DFT results

rhombohedral barium zirconium oxide Ba2Zr7O16 (R-3, No. 148), oxygen vacancy defect, Wyckoff site 18f, x = 0.01, y = 0.29, z = 0.14, optimal growth conditions for forming this defect
functional: r²SCAN with HSE06 band edges
remark: further charges may be stable
defect formation energy with E_F halfway between the VBM and CBM: -1.28 eV

monoclinic CeMoO4Br (Pc, No. 7)
functional: r²SCAN+U
remark: One compound that might be among its lowest competing phases, CeMo16O44 (space group R-3, with 61 atoms in its primitive cell), went uncalculated, so the energy above the hull may be too low
E_above_hull: 0.0 meV per atom

monoclinic La-Y-Rh compound La2Y3Rh2 (C2/m, No. 12)
functional: DFT-r2SCAN
mean Bader basin volume V_Bader of La: 30.2 Å^3
mean Bader basin volume V_Bader of Y: 23.0 Å^3
mean Bader basin volume V_Bader of Rh: 34.2 Å^3

cubic AlP(100)/tetragonal Ga2AsP(001) [zincblende (100)], lattice match 4
functional: r²SCAN+rVV10
minimum atom–atom separation across the interface: 2.37 Å

MoIr2Si3 (Pmc21)
functional: DFT-r2SCAN
average interband dielectric loss factor ε″ over the 800–2500 nm band: 29

tetragonal Mg-Rh-Ga-Sn compound Mg2Rh4GaSn (P4/mmm, No. 123)
functional: DFT-r2SCAN
remark: metallic, and in good metals electrons carry most of the heat
electronic heat conductivity λ_e at 300 K by the Wiedemann–Franz–Lorenz law: 180 W/mK
K/μ: 1.84
speed of longitudinal sound waves: 5.65 km/s
S-wave velocity V_S: 3.17 km/s
average sound velocity: 3.53 km/s
θ_D: 429 K
minimum phonon thermal conductivity: 1.1 W/mK

Li2AgBiBr6 (R3), +3% biaxial strain in the (0001) plane
functional: DFT-HSE06
calculated E_g: 3.57 eV

tetragonal Ba-Sr-Ca-Pt compound Ba2SrCaPt (P4/mmm, No. 123)
functional: DFT-r2SCAN
reflectivity at 450 nm: 23 %
reflectivity at 550 nm: 59 %
reflectivity at 633 nm: 68 %
reflectivity at 650 nm: 67 %

cubic Ca-Pt-Tl compound CaPt4Tl (F-43m, No. 216)
functional: DFT-r2SCAN
main component V_zz of the EFG tensor at Ca: 0.00 ×10²¹ V/m²
main component V_zz of the EFG tensor at Tl: 0.00 ×10²¹ V/m²

Y5In (P4/mmm)
functional: DFT-r2SCAN
imaginary part of the interband dielectric function at 0.5 eV: 32
imaginary part of the interband dielectric function at 0.75 eV: 26
imaginary part of the interband dielectric function at 1 eV: 28
imaginary part of the interband dielectric function at 1.25 eV: 26
imaginary part of the interband dielectric function at 1.5 eV: 23
imaginary part of the interband dielectric function at 2 eV: 14

rhombohedral Hg5S3Se2 (R3m, No. 160)
functional: DFT-r2SCAN
frequency of the lowest Γ-point optical mode (negative values denote imaginary frequencies): 16.89 cm^-1

Na3AgO2 (Ibam), Ca on Na's site, site 4a at 0 0 0.25, in the growth that favours it most
functional: r²SCAN with HSE06 band edges
remark: further charges may be stable
formation energy in the 0 charge state with the Fermi level at the valence band maximum: 2.38 eV